First-principles data

crystal, space group, method, result
CoB, Pnma, PET-OMat-S (machine-learned potential), cell volume V (Z = 4) 62.14 Å³
rhombohedral MgZnSn2O6, #146, DFT (PBEsol), "conventional cell volume (hexagonal axes, 30 atoms) 342.1 Å³; volume per atom 11.40 Å³"
rhombohedral InGaPSb, #160, MACE-MPA-0 (machine-learned potential), cell volume (hexagonal axes) 336.0 Å³; number of formula units Z 3
trigonal Pd3Si2, #164, DFT (r2SCAN), cell volume (5 atoms) 74.88 Å³; volume per atom 14.98 Å³
Ca8CoPt, Fm-3m, r2SCAN+rVV10, cell volume 1381 Å³; number of atoms in the cell 40; volume per atom 34.53 Å³
tetragonal BaScSiF, #129, DFT (PBEsol), unit cell volume (8 atoms) 194.0 Å³
tetragonal Pt2CuAg5, #139, DFT (PBEsol), unit-cell volume 248.6 Å³; number of atoms in the cell 16; volume per atom 15.54 Å³
Rb2LiBiCl6, Fm-3m, r2SCAN+rVV10, unit cell volume (Z = 4) 1120 Å³
Ba2Sb2Te3, R-3m, rev-vdW-DF2, "cell volume (hexagonal axes, Z = 3) 906.1 Å³"
Mg2RuIn, Cmcm, DFT (PBEsol), unit cell volume (Z = 4) 305.3 Å³
trigonal ordered Sc0.5Al0.5N, #156, OFR2, volume of the unit cell 49.32 Å³; number of atoms in the cell 4; volume per atom 12.33 Å³
orthorhombic SrPbGeO4, #19, DFT (r2SCAN), conventional cell volume 438.5 Å³; number of formula units Z 4; volume per atom 15.66 Å³